{"formula": "half-Heusler TiFeSb", "case": "(1 1 0) surface", "xc": "r²SCAN", "work function [eV]": 4.12}